We ran DFT (r2SCAN) on Li2GeWO6 (R3, rhombohedral) and found that its V_zz at the Ge nucleus is 4.83 ×10²¹ V/m², its asymmetry parameter of the electric field gradient at Ge is 0.00, its Ge quadrupolar coupling magnitude is 22.9 MHz, its highest NQR transition frequency for Ge is 3.82 MHz, its V_zz at the W nucleus is 21.8 ×10²¹ V/m² and its asymmetry parameter of the electric field gradient at W is 0.00.
We ran DFT (r2SCAN) on Ba2Cu(PO4)2 (C2/m, monoclinic) and found that its V_zz at the Ba nucleus is -5.69 ×10²¹ V/m², its asymmetry parameter of the electric field gradient at Ba is 0.42, its Ba quadrupolar coupling magnitude is 32.5 MHz, its highest NQR transition frequency for Ba is 16.7 MHz, its V_zz at the Cu nucleus is -6.62 ×10²¹ V/m² and its asymmetry parameter of the electric field gradient at Cu is 0.04.
When Ta2MoPd (P4/mmm, tetragonal) is calculated with DFT (r2SCAN), the V_zz at the Ta nucleus is 6.87 ×10²¹ V/m², the asymmetry parameter of the electric field gradient at Ta is 0.00, the Ta quadrupolar coupling magnitude is 526 MHz, the highest NQR transition frequency for Ta is 113 MHz, the V_zz at the Mo nucleus is 5.66 ×10²¹ V/m² and the asymmetry parameter of the electric field gradient at Mo is 0.00.
We ran DFT (r2SCAN) on TlAgPdF6 (P4_2nm, tetragonal) and found that its V_zz at the Tl nucleus is 3.27 ×10²¹ V/m², its asymmetry parameter of the electric field gradient at Tl is 0.18, its V_zz at the Ag nucleus is -0.84 ×10²¹ V/m² and its asymmetry parameter of the electric field gradient at Ag is 0.56.